LiRuO3 in R3c / DFT-r2SCAN / maximum altermagnetic spin splitting: 0.29 eV / mean altermagnetic band splitting: 0.064 eV / energy of the lowest non-altermagnetic order relative to the lowest altermagnetic order: 58.8 meV per magnetic atom